First-principles data

r²SCAN run on Hf5BN3 (Cm) finished: ΔE_f = -1.48 eV/atom
HSE run on BiAgSeS (P3m1, trigonal) finished: ΔE_f = -0.30 eV/atom
r²SCAN run on Fe3IrPt2 (P4/mmm, tetragonal) finished: ΔE_f = -0.29 eV/atom
RPA@r²SCAN run on TiPdGe (P-6m2, hexagonal) finished: ΔE_f = -0.66 eV/atom
PET-OMAD-S (machine-learned potential) run on ordered Si0.5Sn0.5 (I212121, orthorhombic) finished: ΔE_f = 0.12 eV/atom
r²SCAN+rVV10 run on Tb3Dy2Te6 (C2/m, monoclinic) finished: ΔE_f = -1.66 eV/atom
r²SCAN run on Fr2TlZrOF5 (I4mm) finished: ΔE_f = -3.12 eV/atom
r²SCAN run on Fe4Ni3Pd (Pmma, orthorhombic) finished: ΔE_f = -0.06 eV/atom
r²SCAN+rVV10 run on Bi4As3S (Pm, monoclinic) finished: ΔE_f = -0.06 eV/atom
revTPSS run on ordered Ga1.5Al0.5NP (Cmm2, orthorhombic) (remark: doubtful: it includes the strain energy of another functional's geometry) finished: ΔE_f = -0.34 eV/atom
r²SCAN run on MgPt3Sn5 (C2/c, monoclinic) finished: ΔE_f = -0.57 eV/atom
HSE run on AlBiS2 (C2/c, monoclinic) finished: ΔE_f = -0.84 eV/atom
r²SCAN+rVV10 run on ordered LaSb0.25As0.75 (Pmmm, orthorhombic) finished: ΔE_f = -1.73 eV/atom
PET-OMat-S (machine-learned potential) run on TaRhNi (P63/mmc) finished: ΔE_f = -0.41 eV/atom
HSEsol run on HfSnO4 (P2/c, monoclinic) finished: ΔE_f = -2.73 eV/atom
LDA run on NbFeNi2 (P4/mmm, tetragonal) finished: ΔE_f = -0.27 eV/atom
r²SCAN run on FrAuTl2 (Cmcm, orthorhombic) finished: ΔE_f = -0.18 eV/atom
HSE run on CuPO4 (P21/c, monoclinic), spin-restricted finished: ΔE_f = -1.39 eV/atom
r²SCAN run on CuHg2GaTe2S2 (P1, triclinic) finished: ΔE_f = -0.35 eV/atom
r²SCAN+rVV10 run on ScIn2S4 (Imma) finished: ΔE_f = -1.19 eV/atom
SevenNet-0 (machine-learned potential) run on RuCu2O2F4 (C2/m, monoclinic) finished: ΔE_f = -1.25 eV/atom
r²SCAN run on TiTaIrNi5 (Pmm2, orthorhombic) finished: ΔE_f = -0.45 eV/atom
HSEsol run on Ba4Lu3HO7Br2 (I4mm, tetragonal) finished: ΔE_f = -2.96 eV/atom
r²SCAN+rVV10 run on NaTlHgS2 (C2/m, monoclinic) finished: ΔE_f = -0.57 eV/atom
mBEEF run on Si2Te (Cmcm, orthorhombic) (remark: doubtful: it includes the strain energy of another functional's geometry) finished: ΔE_f = 0.01 eV/atom
GGA-PBEsol run on ZnSc2SSe3 (P1) finished: ΔE_f = -1.20 eV/atom
HSE run on Al4NP2Sb (P3m1) finished: ΔE_f = -0.42 eV/atom
HSE run on La2PtCuZn4 (Amm2, orthorhombic) finished: ΔE_f = -0.57 eV/atom
r²SCAN+rVV10 run on Na3Tm2SbTe6 (C2/m) finished: ΔE_f = -1.20 eV/atom
r²SCAN run on Y2Pd3PtGe4 (P-4m2, tetragonal) finished: ΔE_f = -0.83 eV/atom
r²SCAN run on Cu3VTe2S2 (Cmm2, orthorhombic) finished: ΔE_f = -0.51 eV/atom
r²SCAN run on Ba4Ge2O (P21/m) finished: ΔE_f = -1.18 eV/atom